Compound; Space group; Method; Result
Eu2MnH6; Fm-3m; r²SCAN; volume of the unit cell (36 atoms) 388.4 Å³
NbMoN; P31m; TM; volume of the unit cell (9 atoms) 115.2 Å³
intermetallic ScGa2; Cmmm, no. 65; r²SCAN; volume of the unit cell (12 atoms) 211.9 Å³
V2MnC (vanadium manganese carbide); P6_3/mmc, no. 194; r²SCAN; "volume of the unit cell (8 atoms) 96.08 Å³; volume per atom 12.01 Å³"
intermetallic Ti3Co3IrAl; C222_1, no. 20; GGA-PBEsol; "volume of the unit cell (32 atoms) 416.3 Å³; volume per atom 13.01 Å³"
germanium telluride; Pnma, no. 62; LDA; "volume of the unit cell 203.7 Å³; number of formula units Z 4"
GaF3; Pm-3m; r²SCAN; "volume of the unit cell (4 atoms) 53.16 Å³; volume per atom 13.29 Å³"
InAl3Sb4 (indium aluminum antimonide); P-43m, no. 215; PET-OMat-S (machine-learned potential); "volume of the unit cell 253.5 Å³; number of formula units Z 1"
Pd6Te (palladium telluride); R-3m, no. 166; r²SCAN; volume of the unit cell (hexagonal axes, 21 atoms) 333.9 Å³
Hf3ZrO8; P-42m; GGA-PBEsol; "volume of the unit cell 131.9 Å³; number of atoms in the cell 12"
BaGeAs2O8; C2/m, no. 12; SevenNet-l3i5+D3(BJ) (machine-learned potential); volume of the unit cell (Z = 2) 341.1 Å³
vanadium; Fd-3m, no. 227; GGA-PBEsol; "volume of the unit cell (24 atoms) 319.6 Å³; volume per atom 13.32 Å³"